Calculated properties

- HfNiRhIn in F-43m, no. 216: DFT-r2SCAN formation energy -0.60 eV/atom
- Fe2HfSe4 in P-1: r2SCAN+rVV10 formation energy -0.86 eV/atom
- PrNi5 in P6/mmm, no. 191: rVV10 formation energy -0.27 eV/atom; vs measured: formation enthalpy = -160.6 kJ/mol, or -0.2774 eV/atom (CaCu5 type)
- K2Mn(SO4)2·2H2O in P-1, no. 2: r2SCANh formation energy -1.67 eV/atom; vs measured: K2Mn(SO4)2(H2O)2 (phase not stated): formation enthalpy = -743.7 kcal/mol, or -1.697 eV/atom (298 K)